According to HSE06, a Hᵢ center in cubic Mg₃As₂ (Ia3̄) has a (-/+) level relative to the valence band maximum of 1.13 eV and a (-/+) level's depth below the conduction band minimum of 0.92 eV. At the DD-RSH-CAM level, a Mg_Al center in triclinic AlVO₄ (P1̄) (lattice site 2i, frac. coords [0.46, 0.38, 0.71]) (remark: further charges may be stable) shows a (-/0) level relative to the valence band maximum of 2.20 eV and a (-/0) level's depth below the conduction band minimum of 4.41 eV.